Within r2SCAN+rVV10, In3Bi (space group P4/mmm) is found to have a conventional cell volume of 110.6 Å³ and a number of formula units Z of 1. orthorhombic Zr3GeO8 (space group Immm, #71) was studied in rigid-ion Morse (force field), where its volume of the conventional unit cell equals 287.2 Å³, its number of atoms in the cell equals 24 and its volume per atom equals 11.97 Å³. tetragonal Rh2CuInB (rhodium copper indium boride) (space group P4/mmm, #123) was studied in MACE-MPA-0 (machine-learned potential), where its conventional cell volume equals 68.82 Å³ and its number of atoms in the cell equals 5. Within r²SCAN, Pd8Al2B (space group C2/m) is found to have a volume of the conventional unit cell (22 atoms) of 309.3 Å³. Within r2SCAN+rVV10, cubic ThPaSbTe (space group F-43m, #216) is found to have a cell volume V of 441.9 Å³ and a number of formula units Z of 4. Within HSE, 9R-barium metasilicate is found to have a cell volume (hexagonal axes, 45 atoms) of 528.7 Å³. cubic Mn3AlN (manganese aluminum nitride) (space group Pm-3m, #221) was studied in r²SCAN, where its unit cell volume equals 60.85 Å³, its number of atoms in the cell equals 5 and its volume per atom equals 12.17 Å³. orthorhombic FrLiCdTeSe (space group C2221, #20) was studied in PET-MAD-S 1.6+D3(BJ) (machine-learned potential), where its conventional cell volume equals 635.0 Å³, its number of formula units Z equals 4 and its volume per atom equals 31.75 Å³. rock-salt beryllium sulfide was studied in r²SCAN, where its unit cell volume equals 99.40 Å³, its number of formula units Z equals 4 and its volume per atom equals 12.43 Å³. monoclinic intermetallic Nb4NiPt (space group P2/m, #10) was studied in MACE-MPA-0 (machine-learned potential), where its unit cell volume equals 98.43 Å³ and its number of formula units Z equals 1. monoclinic K3MgCoBiO6 (space group C2, #5) was studied in HSE, where its cell volume equals 326.8 Å³ and its number of atoms in the cell equals 24. Within MACE-MPA-0 (machine-learned potential), tetragonal WGeC2 (space group P-4m2, #115) is found to have a volume of the conventional unit cell of 49.67 Å³ and a number of atoms in the cell of 4.